Formula	Symmetry	Theory	Result
intermetallic Pd6Cu2Sn	C2/m	DFT-r2SCAN	Pd 4d orbital occupancy per atom 9.4; Pd 4d-band center vs. EF (occupied states) -2.76 eV; Cu 3d orbital occupancy per atom 9.8; Cu 3d-band center vs. EF (occupied states) -2.28 eV; Sn 5s orbital occupancy per atom 1.3; Sn 5s-band center vs. EF (occupied states) -8.34 eV
La2NSe	R-3m	DFT-r2SCAN	Se 4p orbital occupancy per atom 4.5; Se 4p-band center vs. EF (occupied states) -3.79 eV
YAu3In	Pmmn	DFT-r2SCAN	Y 4d orbital occupancy per atom 2.1; Y 4d-band center vs. EF (occupied states) -3.00 eV; Au 5d orbital occupancy per atom 9.6; Au 5d-band center vs. EF (occupied states) -4.89 eV; In 5s orbital occupancy per atom 1.3; In 5s-band center vs. EF (occupied states) -5.96 eV
LaRu2GeN	Cmcm	DFT-r2SCAN	Ge 4s orbital occupancy per atom 1.3; Ge 4s-band center vs. EF (occupied states) -9.45 eV; Ge 4p orbital occupancy per atom 2.7; Ge 4p-band center vs. EF (occupied states) -3.61 eV; N 2p orbital occupancy per atom 3.8; N 2p-band center vs. EF (occupied states) -5.45 eV
yttrium titanium boride YTiB4	P6/mmm	DFT-r2SCAN	Y 4d orbital occupancy per atom 2.1; Y 4d-band center vs. EF (occupied states) -2.63 eV; Ti 3d orbital occupancy per atom 2.8; Ti 3d-band center vs. EF (occupied states) -2.66 eV; B 2p orbital occupancy per atom 2.5; B 2p-band center vs. EF (occupied states) -3.89 eV
cesium potassium lanthanum fluoride Cs2KLaF6	P21/c	DFT-r2SCAN	Cs 5p orbital occupancy per atom 5.9; band center ε_5p − E_VBM of occupied Cs states -4.67 eV; K 3p orbital occupancy per atom 6.0; band center ε_3p − E_VBM of occupied K states -9.02 eV; La 5d orbital occupancy per atom 1.0; band center ε_5d − E_VBM of occupied La states -1.16 eV
intermetallic CoIr8	I4/mmm	DFT-r2SCAN	Co 3d orbital occupancy per atom 7.7; Co 3d-band center vs. EF (occupied states) -2.59 eV; Ir 5d orbital occupancy per atom 7.8; Ir 5d-band center vs. EF (occupied states) -3.95 eV
magnesium gold germanide MgAu14Ge	Amm2	DFT-r2SCAN	Au 5d orbital occupancy per atom 9.8; Au 5d-band center vs. EF (occupied states) -4.34 eV; Ge 4s orbital occupancy per atom 1.8; Ge 4s-band center vs. EF (occupied states) -8.23 eV; Ge 4p orbital occupancy per atom 3.1; Ge 4p-band center vs. EF (occupied states) -3.98 eV
Hf6FeRh5	Cmmm	DFT-r2SCAN	Hf 5d orbital occupancy per atom 2.9; Hf 5d-band center vs. EF (occupied states) -3.09 eV; Fe 3d orbital occupancy per atom 6.9; Fe 3d-band center vs. EF (occupied states) -1.89 eV; Rh 4d orbital occupancy per atom 8.3; Rh 4d-band center vs. EF (occupied states) -3.45 eV
Sr2Pt3AlGe4	P-4m2	DFT-r2SCAN	Pt 5d orbital occupancy per atom 9.1; Pt 5d-band center vs. EF (occupied states) -3.72 eV; Al 3p orbital occupancy per atom 2.1; Al 3p-band center vs. EF (occupied states) -4.31 eV; Ge 4s orbital occupancy per atom 1.5; Ge 4s-band center vs. EF (occupied states) -8.94 eV
C11H8AgN3O3S	P-1	r2SCAN+rVV10	N 2p orbital occupancy per atom 3.3; band center ε_2p − E_VBM of occupied N states -4.21 eV; H 1s orbital occupancy per atom 0.7; band center ε_1s − E_VBM of occupied H states -6.16 eV; S 3p orbital occupancy per atom 1.5; band center ε_3p − E_VBM of occupied S states -7.31 eV
TlPu3O9	P-1	r2SCAN+U	Tl 6s orbital occupancy per atom 1.8; band center ε_6s − E_VBM of occupied Tl states -3.41 eV; Tl 6p orbital occupancy per atom 0.4; band center ε_6p − E_VBM of occupied Tl states -2.98 eV; Pu 6d orbital occupancy per atom 1.5; band center ε_6d − E_VBM of occupied Pu states -3.93 eV